Calculated properties

Cs6SI2Br2 in C2/m; r2SCAN+rVV10; effective mass of electrons at an angle of 7° to [101]: 0.55 m_0; electron mass transverse to that direction: 0.51 m_0
Hg2MoO3(SeO3) in Pbcm; r²SCAN; electron effective mass along the a axis: 0.49 m_0; c-axis electron effective mass: 1.6 m_0; conduction-band effective mass along b: 3.4 m_0
Na3TlF6 in R-3; r²SCAN; effective mass of conduction electrons within the a–b plane: 0.93 m_0; c-axis electron effective mass: 0.73 m_0
Na3Li2PuO6 in C2/m; r²SCAN; conduction-band effective mass along b: 6.3 m_0; effective electron mass at 3° to the a direction: 8.2 m_0; m_e* (3° from c*): 24 m_0
NiFe(PO4)2 in R3; r2SCAN+U; effective mass of conduction electrons within the a–b plane: 1.9 m_0
KLiZnP2O7 in No. 26; r²SCAN; electron effective mass along the a axis: 0.52 m_0; c-axis electron effective mass: 0.56 m_0; conduction-band effective mass along b: 0.57 m_0
Tl2Ag2PdO6 in C2/m; r²SCAN; effective mass of electrons at an angle of 16° to [101]: 0.41 m_0; conduction-band effective mass along b: 0.48 m_0; effective mass of electrons at an angle of 19° to [10−1]: 0.74 m_0